tetragonal Hf2SiAs3 (P-4m2, no. 115) by DFT (r2SCAN) => interband imaginary permittivity ε″ at 3 eV 18, interband imaginary permittivity ε″ at 5 eV 15
La4Bi2SeS (Imma) by r²SCAN+rVV10 => interband imaginary permittivity ε″ at 0.5 eV 26, interband imaginary permittivity ε″ at 0.75 eV 7.8, interband imaginary permittivity ε″ at 1 eV 4.3, interband imaginary permittivity ε″ at 1.25 eV 6.2, interband imaginary permittivity ε″ at 1.5 eV 6.7, interband imaginary permittivity ε″ at 2 eV 5.7
orthorhombic Al2Cu5Ba (Immm, no. 71) by DFT (r2SCAN) => interband imaginary permittivity ε″ at 0.5 eV 80, interband imaginary permittivity ε″ at 0.75 eV 59, interband imaginary permittivity ε″ at 1 eV 44, interband imaginary permittivity ε″ at 1.25 eV 37, interband imaginary permittivity ε″ at 1.5 eV 28, interband imaginary permittivity ε″ at 2 eV 8.4
Y4PTeS2 (P2/m) by DFT (r2SCAN) => interband imaginary permittivity ε″ at 3 eV 4.0, interband imaginary permittivity ε″ at 5 eV 7.6
hexagonal Hf5Y (P-62m, no. 189) by DFT (r2SCAN) => interband imaginary permittivity ε″ at 3 eV 17, interband imaginary permittivity ε″ at 5 eV 5.9
monoclinic Al2Mo3Si4 (C2, no. 5) by DFT (r2SCAN) => interband imaginary permittivity ε″ at 0.5 eV 25, interband imaginary permittivity ε″ at 0.75 eV 12, interband imaginary permittivity ε″ at 1 eV 6.8, interband imaginary permittivity ε″ at 1.25 eV 7.4, interband imaginary permittivity ε″ at 1.5 eV 10, interband imaginary permittivity ε″ at 2 eV 15
monoclinic AlPdCa2O6 (P2_1/c, no. 14) by DFT (r2SCAN) => interband imaginary permittivity ε″ at 3 eV 9.0, interband imaginary permittivity ε″ at 5 eV 2.7
Pd2PtAg5 (Immm) by DFT (r2SCAN) => interband imaginary permittivity ε″ at 3 eV 9.7, interband imaginary permittivity ε″ at 5 eV 4.2
tetragonal Pd5SiBi (P4/mmm, no. 123) by DFT (r2SCAN) => interband imaginary permittivity ε″ at 0.5 eV 68, interband imaginary permittivity ε″ at 0.75 eV 50, interband imaginary permittivity ε″ at 1 eV 42, interband imaginary permittivity ε″ at 1.25 eV 34, interband imaginary permittivity ε″ at 1.5 eV 30, interband imaginary permittivity ε″ at 2 eV 21
tetragonal Al4Ga3Ba2Si (P-4m2, no. 115) by DFT (r2SCAN) => interband imaginary permittivity ε″ at 0.5 eV 34, interband imaginary permittivity ε″ at 0.75 eV 22, interband imaginary permittivity ε″ at 1 eV 21, interband imaginary permittivity ε″ at 1.25 eV 19, interband imaginary permittivity ε″ at 1.5 eV 22, interband imaginary permittivity ε″ at 2 eV 29
tetragonal AlZn2Ni5B2 (P4/mbm, no. 127) by DFT (r2SCAN) => interband imaginary permittivity ε″ at 3 eV 7.3, interband imaginary permittivity ε″ at 5 eV 8.3
cubic CuRhCoGe (F-43m, no. 216) by DFT (r2SCAN) => interband imaginary permittivity ε″ at 0.5 eV 52, interband imaginary permittivity ε″ at 0.75 eV 52, interband imaginary permittivity ε″ at 1 eV 51, interband imaginary permittivity ε″ at 1.25 eV 32, interband imaginary permittivity ε″ at 1.5 eV 22, interband imaginary permittivity ε″ at 2 eV 16
orthorhombic AlGa3IrSr (Pmma, no. 51) by DFT (r2SCAN) => interband imaginary permittivity ε″ at 3 eV 16, interband imaginary permittivity ε″ at 5 eV 8.5
tetragonal PtIr4 (I4/m, no. 87) by DFT (r2SCAN) => interband imaginary permittivity ε″ at 3 eV 17, interband imaginary permittivity ε″ at 5 eV 5.7
TaMo7 (Pmmm) by DFT (r2SCAN) => interband imaginary permittivity ε″ at 3 eV 23, interband imaginary permittivity ε″ at 5 eV 19
monoclinic GaAg5 (C2/m, no. 12) by DFT (r2SCAN) => interband imaginary permittivity ε″ at 3 eV 4.6, interband imaginary permittivity ε″ at 5 eV 3.6
monoclinic Hf8C2N3 (C2/m, no. 12) by DFT (r2SCAN) => interband imaginary permittivity ε″ at 0.5 eV 44, interband imaginary permittivity ε″ at 0.75 eV 32, interband imaginary permittivity ε″ at 1 eV 27, interband imaginary permittivity ε″ at 1.25 eV 21, interband imaginary permittivity ε″ at 1.5 eV 20, interband imaginary permittivity ε″ at 2 eV 15
Y4SnPS2 (P2/m) by DFT (r2SCAN) => interband imaginary permittivity ε″ at 0.5 eV 9.6, interband imaginary permittivity ε″ at 0.75 eV 7.1, interband imaginary permittivity ε″ at 1 eV 6.2, interband imaginary permittivity ε″ at 1.25 eV 8.2, interband imaginary permittivity ε″ at 1.5 eV 8.9, interband imaginary permittivity ε″ at 2 eV 7.7
hexagonal IrYB (P-6m2, no. 187) by DFT (r2SCAN) => interband imaginary permittivity ε″ at 0.5 eV 18, interband imaginary permittivity ε″ at 0.75 eV 29, interband imaginary permittivity ε″ at 1 eV 26, interband imaginary permittivity ε″ at 1.25 eV 19, interband imaginary permittivity ε″ at 1.5 eV 14, interband imaginary permittivity ε″ at 2 eV 10
monoclinic AuZr2 (C2/m, no. 12) by DFT (r2SCAN) => interband imaginary permittivity ε″ at 0.5 eV 62, interband imaginary permittivity ε″ at 0.75 eV 50, interband imaginary permittivity ε″ at 1 eV 38, interband imaginary permittivity ε″ at 1.25 eV 36, interband imaginary permittivity ε″ at 1.5 eV 31, interband imaginary permittivity ε″ at 2 eV 25
monoclinic In3Au2La (C2/m, no. 12) by DFT (r2SCAN) => interband imaginary permittivity ε″ at 3 eV 12, interband imaginary permittivity ε″ at 5 eV 5.3
orthorhombic Bi3Au2Ca3 (Cmcm, no. 63) by r²SCAN+rVV10 => interband imaginary permittivity ε″ at 0.5 eV 23, interband imaginary permittivity ε″ at 0.75 eV 24, interband imaginary permittivity ε″ at 1 eV 17, interband imaginary permittivity ε″ at 1.25 eV 15, interband imaginary permittivity ε″ at 1.5 eV 14, interband imaginary permittivity ε″ at 2 eV 20
Sr2Ir2In3Sn (Cm) by DFT (r2SCAN) => interband imaginary permittivity ε″ at 0.5 eV 50, interband imaginary permittivity ε″ at 0.75 eV 36, interband imaginary permittivity ε″ at 1 eV 24, interband imaginary permittivity ε″ at 1.25 eV 22, interband imaginary permittivity ε″ at 1.5 eV 19, interband imaginary permittivity ε″ at 2 eV 11
cubic FeMoVTa (F-43m, no. 216) by DFT (r2SCAN) => interband imaginary permittivity ε″ at 3 eV 25, interband imaginary permittivity ε″ at 5 eV 14